Calculated properties

crystal; space group; functional; remark; theoretical semilocal surface band gap [eV]
AlBeMgAgTe4; I-4, tetragonal; a search for surface states (r²SCAN+rVV10); may differ on a face or cut of like energy; 2.09